First-principles data

the MgIrZn2 (100) surface (I4/mmm, No. 139) (3.8 Å film) was studied in r2SCAN+SOC (remark: doubtful), where its density of states within about 0.2 eV of the Fermi level equals 0.546 states/eV per atom.

Rb5PdO2I (P4/mmm, No. 123) was studied in r2SCAN+rVV10, where its distance to the next valence band equals 0.00 eV.

Cs2Cd(SeO3)2 (R-3m, No. 166) (temperature: 300) was studied in r2SCAN meta-GGA, where its lattice thermal conductivity in its best direction at 300 K by the Boltzmann equation in r2SCAN equals 1.54 W/(m K), its mean lattice thermal conductivity with one isotope of each element at 300 K by the Boltzmann equation in r2SCAN equals 1.30 W/(m K), its share of the heat-carrying phonons' scattering that is by four-phonon collisions at 300 K by the Boltzmann equation in r2SCAN equals 14.0 %, its free path beyond which half of the heat is carried at 300 K by the Boltzmann equation in r2SCAN equals 9.7 nm, its lattice thermal conductivity along a at 300 K by the Boltzmann equation in r2SCAN equals 1.54 W/(m K) and its lattice thermal conductivity along b at 300 K by the Boltzmann equation in r2SCAN equals 1.54 W/(m K).

Within r2SCAN+rVV10, Zn2SiTe4 (P-42m, No. 111) is found to have a calculated layer band gap of 1.44 eV, a calculated layer least direct gap of 1.78 eV and a calculated layer band gap with spin-orbit coupling of 1.43 eV.

Mo2GaC MAX phase (+1% uniaxial strain along [1-100]) was studied in HSE06 hybrid DFT, where its lowest optical phonon at the zone centre (negative if imaginary) equals 82.51 cm⁻¹.

B20 CoSi (P213) (+2% uniaxial strain along [111]) was studied in GFN1-xTB (tight binding), where its energy relative to the unstrained cell equals 2.450 meV/atom and its uniaxial stress, positive in tension equals 3.328 GPa.

hcp Hf was studied in r2SCAN meta-GGA, where its vibrational free energy (50 K) equals 19 meV/atom, its vibrational free energy (100 K) equals 13 meV/atom, its vibrational free energy (200 K) equals -15 meV/atom, its vibrational free energy (298 K) equals -54 meV/atom, its vibrational free energy (600 K) equals -218 meV/atom and its vibrational free energy (1000 K) equals -496 meV/atom.

Within r2SCAN+rVV10, HgBiSb (C2/m, No. 12) is found to have a unscreened plasma energy of free electrons of 5.00 eV, a least unscreened plasma energy over polarisations of 3.14 eV, a lowest plasmon of 7.16 eV, a plasmonic quality −ε1/ε2 at 633 nm of 3.2, a sunlight absorbed by an opaque piece of 13 % and a daylight through a 10 nm film of 27 %.

Within r2SCAN meta-GGA, Sr2ZnAsN (P21/m, No. 11) (at 300 K) is found to have a median free path (heat carriers) of 25 nm, a median speed (heat carriers) of 2.3 km/s and a median lifetime (heat carriers) of 10 ps.

Within r2SCAN with HSE06 band edges, a hafnium vacancy in ordered Hf0.5Ti0.5O2 (I41/a, No. 88) is found to have a transition level above valence band (+4/+3) of 0.97 eV and a transition level below conduction band (+4/+3) of 4.00 eV.

MnIrCoSi (F-43m) (at 12 GPa) was studied in GGA-PBEsol (remark: without LO-TO splitting), where its top optical phonon equals 318 cm-1.

Within r2SCAN meta-GGA, L12 HfPt3 is found to have a states at Fermi level with spin-orbit coupling of 0.05 per eV per atom and a cohesive energy with spin-orbit coupling of 6.49 eV/atom.

Within DD-RSH-CAM, a tellurium-for-aluminum substitution in ScAlO3 perovskite (Pnma, No. 62) (1 in 8) (remark: doubtful) is found to have a calculated widest gap near the Fermi level of 2.738 eV.

Ti2Mo4Ga3C3 (C2/c, No. 15) was studied in r2SCAN meta-GGA, where its plasma frequency equals 3.04 eV, its rms Fermi velocity equals 3.22 ×10⁵ m/s, its resistivity times mean free path equals 18.7 ×10⁻¹⁶ Ω m², its lowest plasma frequency equals 2.04 eV, its highest plasma frequency equals 3.51 eV and its resistivity times mean free path along best axis equals 14.7 ×10⁻¹⁶ Ω m².

NASICON-type RbTi2(PO4)3 was studied in optB88-vdW, where its elastic constant C33 equals 225 GPa, its elastic constant C44 equals 80.9 GPa and its elastic constant C66 equals 48.7 GPa.

Mn3Ni2 (P4/mmm, No. 123) was studied in r2SCAN meta-GGA, where its interband ε2 (3 eV) equals 11 and its interband ε2 (5 eV) equals 7.7.

Within r2SCAN+rVV10, C10H12O2S4W (P-1, No. 2) is found to have an energy of formation of -0.21 eV/atom.

Within r2SCAN meta-GGA, TiPt4Zn3 (Pmma, No. 51) is found to have a calculated band gap with spin-orbit coupling of 0.00 eV.

Within HSE06 + spin-orbit coupling, free carriers (electrons) in LiSrN (P42/mmc, No. 131) is found to have a Seebeck coefficient at 900 K (doping 1e+18 per cm³) of -471 μV/K, a Seebeck coefficient at 900 K (doping 1e+19 per cm³) of -278 μV/K and a Seebeck coefficient at 900 K (doping 1e+20 per cm³) of -112 μV/K.

Within r2SCAN meta-GGA, pyrochlore Nd2Sn2O7 is found to have an electron Frohlich coupling of 1.63, an electron polaron binding of 102 meV, an electron polaron mass of 0.47 m_e, a hole Frohlich coupling of 3.56, a hole polaron binding of 229 meV and a hole polaron mass of 4.5 m_e.

Ra2ZnTeO6 (Fm-3m, No. 225) was studied in HISS, where its lowest optical phonon at the zone centre (negative if imaginary) equals 106.5 cm⁻¹.

Within r2SCAN with HSE06 band edges, a zirconium-for-lutetium substitution in LuTaO4 (I41/a, No. 88) is found to have a zero phonon line (hole capture at charge 0) of 4.94 eV, a relaxation energy (hole capture at charge 0) of 0.93 eV, a mean phonon energy (hole capture at charge 0) of 78 meV, a lower bound on the Huang Rhys factor (hole capture at charge 0) of 11.9, a classical barrier to nonradiative capture (hole capture at charge 0) of 4.35 eV and an emission peak if radiative (hole capture at charge 0) of 4.01 eV.

Within HISS, ZrHfSe2Te2 (P2/m, No. 10) (+3% uniaxial strain along [100], other dimensions held) is found to have a calculated smallest direct gap of 0.490 eV.

Ba2Cr2OSe2F2 (I4/mmm) was studied in SevenNet-l3i5 (machine-learned potential) (remark: not the ground state), where its volume equals 20.3 Å³/atom.

Within r2SCAN meta-GGA, Ba2CdPoO6 (Fm-3m, No. 225) is found to have an electrons per atom (filled shells, O 2p) of 5.2 and a band centre from the valence band top (filled shells, O 2p) of -1.62 eV.

A neutral magnesium vacancy in MgRh4Al3 (P4/mmm, No. 123) (32-atom cell) was studied in r2SCAN meta-GGA, where its density of states within about 0.4 eV of the Fermi level equals 0.255 states/eV per atom.

AlBr2Cl (Amm2, No. 38) was studied in r2SCAN+rVV10, where its calculated band gap equals 3.63 eV.

Within GGA-PBEsol, CaCdSe2 (R-3m) (remark: doubtful) is found to have a hole mass (harmonic mean over directions) of 0.410 m_e.

Ca3GeSi2O9 (P-1) was studied in r2SCAN meta-GGA, where its elastic constant (C44) equals 63.7 GPa, its elastic constant (C55) equals 26.7 GPa, its elastic constant (C66) equals 41.3 GPa, its elastic constant (C14) equals 3.5 GPa, its elastic constant (C15) equals 6.9 GPa and its elastic constant (C16) equals 1.9 GPa.

A gallium-for-sulfur substitution (site 2 of 3) in HfS3 (P21/m, No. 11) (1 in 24) was studied in r2SCAN+SOC (remark: doubtful: it includes the strain energy of another functional's geometry), where its substitution energy equals 1.32 eV.

Within r2SCAN meta-GGA, Ba4PBiO (I4mm, No. 107) is found to have a calculated smallest direct gap of 0.898 eV.

Within GGA-PBEsol, Ga4BP5 (I-4) (remark: without LO-TO splitting) is found to have a top optical phonon of 645 cm-1.